DFT results

With r²SCAN+rVV10, we obtain for fcc silver(100) grown on triclinic Nb₂Se₉(001) a smallest cross-interface atomic separation of 2.60 angstrom and a dipole-induced potential shift at the interface of -1.12 eV.
Calculations on monoclinic CuAl(001) grown on orthorhombic silver thiophosphate (010) with r²SCAN+rVV10 yield a smallest cross-interface atomic separation of 2.21 angstrom and a dipole-induced potential shift at the interface of -0.939 eV.